{"compound": "FeGa2Ir4Mg", "space_group": "P4/mmm", "system": "(101)-oriented surface, terminated by half a layer of MgFe over 2 Ir", "method": "DFT-r2SCAN", "WF [eV]": 4.01}
{"compound": "LiGdF4 (lithium gadolinium tetrafluoride)", "space_group": "I41/a", "method": "revPBE+D3", "ε∞": 2.41}
{"compound": "Ba4InO8Re", "space_group": "Cmmm", "method": "DFT-r2SCAN", "Re NQCC (absolute value) [MHz]": 1243, "max. NQR freq. (Re) [MHz]": 362}
{"compound": "Al2CaCu4Hf", "space_group": "P-6m2", "method": "DFT-r2SCAN", "resistivity–mean free path product along the worst axis [×10⁻¹⁶ Ω m²]": 38.0}
{"compound": "C13H13Cl2NO", "space_group": "P21", "method": "r²SCAN+rVV10", "energy above the convex hull [meV/atom]": 304, "cohesive energy Ec [eV/atom]": 4.76, "ρ [g/cc]": 1.52}
{"compound": "AgAl6Sr", "space_group": "P4/mmm", "method": "DFT-r2SCAN", "second-order elastic constant C11 [GPa]": 110, "second-order elastic constant C12 [GPa]": 19.3, "second-order elastic constant C13 [GPa]": 62.4, "second-order elastic constant C33 [GPa]": 110, "second-order elastic constant C44 [GPa]": 42.7, "second-order elastic constant C66 [GPa]": 28.5}
{"compound": "Rb4Cd3F10", "space_group": "I4/mmm", "method": "r²SCAN shifted to the HSE06 gap", "threshold energy for direct absorption of 1 per micrometer [eV]": 6.89, "calculated blueshift of the absorption onset from the bandgap [eV]": 1.45, "threshold energy for direct absorption of 10 per micrometer [eV]": 7.44, "direct absorption coefficient at 589 nm [per μm]": 0.00, "maximum theoretical PV efficiency for a 0.5-micrometer-thick absorber (direct absorption only) [%]": 0.0}
{"compound": "Cr2O5Si", "space_group": "P-1", "system": "(001)-oriented surface", "method": "DFT-r2SCAN", "surface energy γ [J m⁻²]": 1.40}
{"compound": "BaLaAuSeS2", "space_group": "Cmcm", "method": "r²SCAN+rVV10", "remark": "elastically unstable", "ρ [g/cc]": 6.34}
{"compound": "Co7Ni", "space_group": "Fm-3m", "method": "DFT-r2SCAN", "m(Ni) [Bohr magnetons]": 0.74}
{"compound": "demicheleite-(I) (BiSI)", "space_group": "Pnma", "method": "r²SCAN+rVV10", "vibrational free energy at 50 K [meV/atom]": 22, "vibrational free energy at 100 K [meV/atom]": 14, "vibrational free energy at 200 K [meV/atom]": -16, "vibrational free energy at 298 K [meV/atom]": -56, "vibrational free energy at 600 K [meV/atom]": -224, "vibrational free energy at 1000 K [meV/atom]": -507}
{"compound": "half-Heusler AuMgSn", "space_group": "F-43m", "method": "DFT-r2SCAN", "wavelength of the dip in R(λ) [nm]": 560, "reflectivity at the dip wavelength [%]": 17}